DFT results

MgZnSi2P4 (I-4), P 2p core level, reference: CoP, in space group 62; r²SCAN; core-electron binding energy (CEBE) measured from the VB top: 127.65 eV; chemical shift of the core level: -1.85 eV; core-level binding energy shift due to initial-state effects: -2.51 eV; final-state contribution to the core-level shift: 0.66 eV
C12H24N6O6S4 (P-1); r2SCAN+rVV10; V/N: 10 Å3/atom